CsBiSe2 (R-3m) | DFT (PBEsol) (remark: doubtful) | hole mass (harmonic mean over directions): 0.598 m_e
SnTi₂ (P6₃/mmc, no. 194) | DFT (PBEsol) | bulk modulus: 125 GPa